First-principles data

When Sc4Pd2PtAg (R-3m) is calculated with r2SCAN, the conventional cell volume (hexagonal axes, 24 atoms) is 439.0 Å³.

When ScNbH4 (P4/mmm) is calculated with r2SCAN, the conventional cell volume is 49.92 Å³ and the number of formula units Z is 1.

We ran r2SCAN+rVV10 on V2AlAs3 (P3) and found that its conventional cell volume (Z = 12) is 1351 Å³ and its volume per atom is 18.76 Å³.

We ran r2SCAN+D3(BJ) on IBr3Cl4 (Pm) and found that its conventional cell volume is 263.3 Å³ and its number of formula units Z is 1.

When RuPtP (F-43m) is calculated with SOGGA, the conventional cell volume (12 atoms) is 169.1 Å³.

We ran PBE+D3(BJ) on Al4P2AsSb (Pmm2) and found that its conventional cell volume is 182.9 Å³ and its number of formula units Z is 1.

When InAl3PSb3 (R3m) is calculated with r2SCAN, the conventional cell volume (hexagonal axes) is 678.1 Å³ and the number of atoms in the cell is 24.

When WMo3SSe7 (Pm) is calculated with GFN1-xTB (tight binding) (remark: doubtful: it relaxed to a cell whose proportions differ from the given one's by over 8%), the conventional cell volume is 233.1 Å³, the number of formula units Z is 1 and the volume per atom is 19.43 Å³.